{"formula": "lead mercury sulfide PbHgS2", "sg": "C2/m, no. 12", "xc": "MACE-MPA-0 (machine-learned potential)", "cell volume [Å³]": 386.9, "number of formula units Z": 4}
{"formula": "Ca2BiInS5", "sg": "Cmc21", "xc": "HSE06", "cell volume [Å³]": 848.5, "number of atoms in the cell": 36, "volume per atom [Å³]": 23.57}
{"formula": "Bi2OS2", "sg": "Cmc21", "xc": "PBEsol", "cell volume [Å³]": 434.2, "number of formula units Z": 4}
{"formula": "SnGeSi", "sg": "Imm2", "xc": "LAK", "cell volume [Å³]": 321.4, "number of formula units Z": 4, "volume per atom [Å³]": 26.78}
{"formula": "Rh5Pt", "sg": "Cmmm", "xc": "BEEF-vdW", "cell volume [Å³]": 174.5, "number of atoms in the cell": 12, "volume per atom [Å³]": 14.54}
{"formula": "Cs2Mn3N2Se", "sg": "P6/mmm", "xc": "PBE", "remark": "not the ground state; doubtful", "cell volume (Z = 1) [Å³]": 262.6, "volume per atom [Å³]": 32.82}
{"formula": "cesium sodium lanthanum oxide CsNaLa2O4", "sg": "P-6m2, no. 187", "xc": "PET-OMat-S+D3(BJ) (machine-learned potential)", "cell volume [Å³]": 149.1, "number of formula units Z": 1}
{"formula": "MgPd4Zn2Ga", "sg": "P4/mmm", "xc": "BLYP", "cell volume [Å³]": 126.0, "number of formula units Z": 1}
{"formula": "hafnium selenide HfSe2", "sg": "R-3m, no. 166", "xc": "rev-vdW-DF2", "cell volume (hexagonal axes, 9 atoms) [Å³]": 230.1}
{"formula": "Mn2BiBr", "sg": "P3m1", "xc": "PBE", "cell volume [Å³]": 100.1, "number of atoms in the cell": 4}
{"formula": "Mo3VSe7Te", "sg": "Cm, no. 8", "xc": "r2SCAN+D3(BJ)-ATM", "cell volume (24 atoms) [Å³]": 506.0}
{"formula": "magnesium zirconium nitride Mg3Zr8N11", "sg": "R-3m, no. 166", "xc": "r2SCAN", "cell volume (hexagonal axes) [Å³]": 774.8, "number of atoms in the cell": 66}
{"formula": "GeSn6C", "sg": "P3m1, no. 156", "xc": "r2SCAN", "cell volume (8 atoms) [Å³]": 229.1, "volume per atom [Å³]": 28.64}
{"formula": "FrK2AgAu2As2", "sg": "C2/m, no. 12", "xc": "HSE06", "cell volume [Å³]": 482.5, "number of formula units Z": 2, "volume per atom [Å³]": 30.16}
{"formula": "Ba2SbTaO6", "sg": "P4/mmm, no. 123", "xc": "r2SCAN", "cell volume [Å³]": 151.1, "number of atoms in the cell": 10, "volume per atom [Å³]": 15.11}
{"formula": "AlB2-type BaGa2", "xc": "r2SCAN", "cell volume [Å³]": 86.61, "number of atoms in the cell": 3}
{"formula": "SrCaMgSi2O7", "sg": "P21", "xc": "r2SCAN", "cell volume (24 atoms) [Å³]": 318.5}
{"formula": "samarium cobalt carbide SmCoC2", "sg": "Cc, no. 9", "xc": "r2SCAN+rVV10", "cell volume (Z = 4) [Å³]": 198.2}
{"formula": "β-B2O3", "sg": "Cmc21", "xc": "HSE06", "cell volume (20 atoms) [Å³]": 148.6}
{"formula": "BiSbTe3", "sg": "R3m, no. 160", "xc": "rev-vdW-DF2", "cell volume (hexagonal axes) [Å³]": 507.3, "number of atoms in the cell": 15, "volume per atom [Å³]": 33.82}
{"formula": "TiWAlC", "sg": "P-3m1", "xc": "PBE", "cell volume (8 atoms) [Å³]": 108.2}
{"formula": "sodium scandium rhodium oxide Na3Sc3RhO8", "sg": "R-3m, no. 166", "xc": "r2SCAN", "cell volume (hexagonal axes) [Å³]": 548.1, "number of formula units Z": 3}
{"formula": "intermetallic IrPd3Cu4", "sg": "P4/mmm, no. 123", "xc": "r2SCAN", "cell volume (Z = 1) [Å³]": 105.5}
{"formula": "lanthanum magnesium iron oxide La2MgFeO6", "sg": "C2/m, no. 12", "xc": "r2SCAN", "cell volume [Å³]": 238.4, "number of atoms in the cell": 20}